First-principles data

orthorhombic AuCuInPd in Pmmm, under an applied pressure of 1.5 GPa
functional: r²SCAN
D(E) averaged from about 0.2 eV below to about 0.2 eV above EF: 0.365 states/eV per atom
average vF: 7.817 10⁵ m/s

trigonal Cu2Ga2LaY in P-3m1
functional: r²SCAN
D(E) averaged from about 0.2 eV below to about 0.2 eV above EF: 0.668 states/eV per atom
intraband plasma frequency ωp (isotropic average): 3.492 eV
in-plane Drude plasma frequency: 3.500 eV
unscreened plasma frequency along c: 3.476 eV
directionally averaged resistivity–mean free path product: 18.54 10⁻¹⁶ Ω m²
resistivity–mean free path product in the basal plane: 19.70 10⁻¹⁶ Ω m²